First-principles data

At the DFT (r2SCAN) level, Zr2Pd3Zn2 (space group C2/m, no. 12) shows a permittivity at 633 nm (ε1) of -0.57 and a permittivity at 633 nm (ε2) of 15.
At the DFT (r2SCAN) level, IrPdIn2 (space group P4/mmm, no. 123) shows a permittivity at 633 nm (ε1) of -1.1 and a permittivity at 633 nm (ε2) of 9.0.
According to DFT (r2SCAN), Ca2Pt3Ga4Sn (space group P-4m2, no. 115) has a permittivity at 633 nm (ε1) of -6.9 and a permittivity at 633 nm (ε2) of 17.
At the DFT (r2SCAN) level, Zr4AlGe (space group I422) shows a permittivity at 633 nm (ε1) of 2.1 and a permittivity at 633 nm (ε2) of 18.
At the DFT (r2SCAN) level, SrAlGe (space group P6_3/mmc, no. 194) shows a permittivity at 633 nm (ε1) of 11 and a permittivity at 633 nm (ε2) of 10.
At the DFT (r2SCAN) level, SrMn2Pt3 (space group P6/mmm, no. 191) shows a permittivity at 633 nm (ε1) of -3.2 and a permittivity at 633 nm (ε2) of 23.
At the DFT (r2SCAN) level, Mg2Ti (space group P-3m1, no. 164) shows a permittivity at 633 nm (ε1) of -28 and a permittivity at 633 nm (ε2) of 23.
At the DFT (r2SCAN) level, ScAgGa4 (space group Immm, no. 71) shows a permittivity at 633 nm (ε1) of -8.0 and a permittivity at 633 nm (ε2) of 29.
According to DFT (r2SCAN), Co2GeS4 (space group Fd-3m) has a permittivity at 633 nm (ε1) of 5.0 and a permittivity at 633 nm (ε2) of 12.
According to DFT (r2SCAN), Ca2AgZn2P3 (space group P6_3/mmc, no. 194) has a permittivity at 633 nm (ε1) of 15 and a permittivity at 633 nm (ε2) of 2.0.
According to DFT (r2SCAN), Nb3Ni6Al2 (space group Im-3m, no. 229) has a permittivity at 633 nm (ε1) of -1.9 and a permittivity at 633 nm (ε2) of 35.
According to DFT (r2SCAN), Ti8RhCu3 (space group P4/mmm, no. 123) has a permittivity at 633 nm (ε1) of -2.4 and a permittivity at 633 nm (ε2) of 30.